Simulation summary

r2SCAN predicts that Co3PdO6 (space group No. 10) has a bulk modulus B of 222 GPa.
PBEsol gives K2Au2ICl3 (space group No. 8) a bulk modulus B of 6 GPa.